PBEsol+DMFT run on monoclinic Fe₂Co₂Al₇ [C2/m, #12], (100) surface plane, thickness t = 8.9 Å finished: largest lasting moment of a d shell in the paramagnet = 2.685 μB, largest instantaneous moment of a d shell = 2.817 μB
PBEsol+DMFT run on rhombohedral Hf₂NbMn₃ [R-3m, #166] finished: largest lasting moment of a d shell in the paramagnet = 1.127 μB, largest instantaneous moment of a d shell = 2.350 μB, mass enhancement of the quasiparticles = 2.249
PBEsol+DMFT run on tetragonal PdAu₂In [P4/mmm, #123] finished: largest lasting moment of a d shell in the paramagnet = 0.018 μB, largest instantaneous moment of a d shell = 0.645 μB, mass enhancement of the quasiparticles = 1.010
PBEsol+DMFT run on monoclinic Na₂Li₂RhO₄ [C2/m, #12] finished: largest lasting moment of a d shell in the paramagnet = 0.773 μB, largest instantaneous moment of a d shell = 1.400 μB
PBEsol+DMFT run on rhombohedral Fe₃Co₄ [R-3m, #166], nickel substituting for cobalt (site 2 of 2), sublattice concentration 1/16 finished: largest lasting moment of a d shell in the paramagnet = 2.365 μB, largest instantaneous moment of a d shell = 2.650 μB
PBEsol+DMFT run on orthorhombic BaFePtP₂ [F222, #22], -3% uniaxial strain parallel to [110] finished: largest lasting moment of a d shell in the paramagnet = 0.561 μB, largest instantaneous moment of a d shell = 1.813 μB, mass enhancement of the quasiparticles = 1.343
PBEsol+DMFT run on tetragonal ZnV₂O₄ (remark: not the ground state) finished: largest lasting moment of a d shell in the paramagnet = 1.915 μB, largest instantaneous moment of a d shell = 2.138 μB
PBEsol+DMFT run on orthorhombic Hf₂TiO₅ [Cmc2₁, #36] finished: largest lasting moment of a d shell in the paramagnet = 1.879 μB, largest instantaneous moment of a d shell = 2.032 μB
PBEsol+DMFT run on trigonal Nb₂CuCS₂ [P3m1, #156] finished: largest lasting moment of a d shell in the paramagnet = 0.050 μB, largest instantaneous moment of a d shell = 1.675 μB
PBEsol+DMFT run on cubic HfFe₅ [F-43m, #216] finished: largest lasting moment of a d shell in the paramagnet = 2.500 μB, largest instantaneous moment of a d shell = 2.752 μB
PBEsol+DMFT run on β-NiMn, -0.8% uniaxial strain parallel to [110] finished: largest lasting moment of a d shell in the paramagnet = 3.630 μB, largest instantaneous moment of a d shell = 3.763 μB
PBEsol+DMFT run on orthorhombic IrNi₅ [Cmmm, #65] finished: largest lasting moment of a d shell in the paramagnet = 0.218 μB, largest instantaneous moment of a d shell = 1.055 μB, mass enhancement of the quasiparticles = 1.663